Computed values

Mg5Rh6Zr [Cmmm]; r2SCAN meta-GGA; unscreened Drude ħω_p 5.30 eV; smallest eigenvalue of the unscreened plasma frequency tensor 5.12 eV; lowest plasmon energy 14.84 eV; plasmonic FOM (−Re ε/Im ε) at 633 nm 0.17; solar absorptivity of the opaque material 38 %; visible transmittance T_vis at a film thickness of 10 nm 27 %
Y2Zr3Si4 [P21/c]; r2SCAN meta-GGA; unscreened Drude ħω_p 2.17 eV; smallest eigenvalue of the unscreened plasma frequency tensor 2.10 eV; lowest plasmon energy 16.44 eV; solar absorptivity of the opaque material 51 %; visible transmittance T_vis at a film thickness of 10 nm 30 %; spectral width of the hyperbolic regime 0.00 eV